First-principles data

With r²SCAN, we obtain for tolovkite (IrSbS) (space group No. 198) a density ρ of 10.26 g/cm3 and an energy of cohesion of 4.80 eV/atom. As measured, it has a density of 10.5 g/cm³ (tolovkite, calculated from X-ray cell).
With r²SCAN, we obtain for KTh2Nb3O12 (space group Cmc21) a magnetization M of 0.00 Bohr magnetons per atom.